r2SCAN predicts that Ba3RhAg2 (Pnma) has an E above hull of 17 meV atom⁻¹, a cohesion energy of 3.12 eV per atom, a DOS at E_F of 0.62 per eV per atom, a bare electronic specific heat coefficient γ of 8.76 mJ/(mol K²) and a density of 5.92 g/cm^3.
r2SCAN gives ZnAu2Cu (I-4m2) an E above hull of 16 meV atom⁻¹, a cohesion energy of 3.19 eV per atom, a DOS at E_F of 0.28 per eV per atom, a bare electronic specific heat coefficient γ of 2.64 mJ/(mol K²), a density of 14.34 g/cm^3 and a formation energy E_f calculated with spin–orbit coupling (SOC) of -0.149 eV per atom.
r2SCAN predicts that Ga3FeHf2 (P63/mmc) has an E above hull of 34 meV atom⁻¹, a cohesion energy of 4.76 eV per atom, a DOS at E_F of 0.45 per eV per atom, a bare electronic specific heat coefficient γ of 6.42 mJ/(mol K²), a density of 10.77 g/cm^3 and a formation energy E_f calculated with spin–orbit coupling (SOC) of -0.440 eV per atom.
r2SCAN gives VCrAlC (P63mc) an E above hull of 74 meV atom⁻¹, a cohesion energy of 5.19 eV per atom, a DOS at E_F of 0.50 per eV per atom, a bare electronic specific heat coefficient γ of 4.76 mJ/(mol K²) and a density of 5.05 g/cm^3.
r2SCAN predicts that Co3FeTi2 (P-3m1) has an E above hull of 20 meV atom⁻¹, a cohesion energy of 5.03 eV per atom, a DOS at E_F of 0.47 per eV per atom, a bare electronic specific heat coefficient γ of 6.60 mJ/(mol K²) and a density of 7.18 g/cm^3.
r2SCAN gives Nb3Hf2P2 (C2/m) an E above hull of 100 meV atom⁻¹, a cohesion energy of 6.41 eV per atom, a DOS at E_F of 0.45 per eV per atom, a bare electronic specific heat coefficient γ of 7.35 mJ/(mol K²), a density of 9.54 g/cm^3 and a formation energy E_f calculated with spin–orbit coupling (SOC) of -0.869 eV per atom.
r2SCAN gives CuPtYCa (F-43m) an E above hull of 106 meV atom⁻¹, a cohesion energy of 4.59 eV per atom, a DOS at E_F of 0.58 per eV per atom, a bare electronic specific heat coefficient γ of 5.48 mJ/(mol K²), a density of 7.73 g/cm^3 and a formation energy E_f calculated with spin–orbit coupling (SOC) of -0.627 eV per atom.
r2SCAN+rVV10 gives AlAg2GeSe4 (I-4) an E above hull of 100 meV atom⁻¹, a cohesion energy of 3.49 eV per atom, a DOS at E_F of 0.36 per eV per atom, a bare electronic specific heat coefficient γ of 6.72 mJ/(mol K²) and a density of 5.15 g/cm^3.
r2SCAN predicts that Ta4ZrS8 (P63/mmc) has an E above hull of 0.0 meV atom⁻¹, a cohesion energy of 6.11 eV per atom, a DOS at E_F of 0.08 per eV per atom, a bare electronic specific heat coefficient γ of 2.6 mJ/(mol K²), a density of 7.16 g/cm^3 and a formation energy E_f calculated with spin–orbit coupling (SOC) of -1.401 eV per atom.
r2SCAN+U predicts that PuCe2O4Te (P4/mmm) has an E above hull of 15 meV atom⁻¹, a DOS at E_F of 0.35 per eV per atom, a bare electronic specific heat coefficient γ of 6.56 mJ/(mol K²), a density of 8.13 g/cm^3 and a D(E_F) with spin-orbit interaction of 0.29 per eV per atom.
r2SCAN+rVV10 gives In2Cs3Cl7 (I4/mmm) an E above hull of 72 meV atom⁻¹, a cohesion energy of 3.24 eV per atom, a DOS at E_F of 0.16 per eV per atom, a bare electronic specific heat coefficient γ of 4.7 mJ/(mol K²) and a density of 3.66 g/cm^3.
r2SCAN predicts that YHf4Rh5 (P4/mmm) has an E above hull of 26 meV atom⁻¹, a cohesion energy of 6.58 eV per atom, a DOS at E_F of 0.65 per eV per atom, a bare electronic specific heat coefficient γ of 15.3 mJ/(mol K²), a density of 12.21 g/cm^3 and a formation energy E_f calculated with spin–orbit coupling (SOC) of -0.910 eV per atom.